First-principles data

## CoNi$_3$Cu$_2$Sn$_2$ (Fmmm)
rVV10 results
remark: doubtful: it includes the strain energy of another functional's geometry
mixing enthalpy with respect to P4/mmm Ni$_2$CuSn and P4/mmm Co$_2$CuSn: -11.68 meV/atom